Computed values

According to GGA-PBE, CrTa3Se6 (space group P6_322) has a ΔE_f of -0.76 eV atom⁻¹.